Calculated properties

Compound & Space group & Method & Result \\
\hline
Mo2TiSe3Te3 & P3m1 & r2SCAN+rVV10 & cell volume 211.0 Å³; number of formula units Z 1 \\
CaRh2Al9 & P6/mmm & DFT (r2SCAN) & cell volume 220.7 Å³; number of formula units Z 1; volume per atom 18.39 Å³ \\